DFT results

We ran r2SCAN+U on Mn$_{2}$PdO$_{6}$ in No. 62 and found that its calculated electronic band gap is 1.59 eV.
When Zr4IrC2 in Cmcm is calculated with DFT-r2SCAN, the V$_{zz}$(C) is 0.16 ×10²¹ V/m².